DFT (r2SCAN) gives InGa3N4 (P-43m) a magnetization M of 0.00 μB per atom. r2SCAN+rVV10 predicts that BaGa2Sb2O7 (C2) has a magnetization M of 0.00 μB per atom. DFT (r2SCAN) gives Ba3Al2P4 (C2/c) a magnetization M of 0.00 μB per atom. DFT (r2SCAN) gives CrPd8Pt2 (C2/m) a magnetization M of 0.15 μB per atom. DFT (r2SCAN) predicts that CoRu3Pd4Si4 (I-42m) has a magnetization M of 0.28 μB per atom. DFT (r2SCAN) gives Ag2BiSnO6 (#5) a magnetization M of 0.00 μB per atom. r2SCAN+rVV10 gives Cs8AuTl5In6 (#167) a magnetization M of 0.00 μB per atom. revTPSS predicts that CrVN2 (P-3m1) has a magnetization M of 0.00 μB per atom. r2SCAN+rVV10 gives CsAu2UI8 (#12) a magnetization M of 0.00 μB per atom. DFT (r2SCAN) predicts that Zr5Cr (C2/m) has a magnetization M of 0.00 μB per atom. hybrid DFT (HSE06) gives Li6TeS2 (#71) a magnetization M of 0.00 μB per atom. DFT (r2SCAN) predicts that V2Pt9Au (#123) has a magnetization M of 0.00 μB per atom.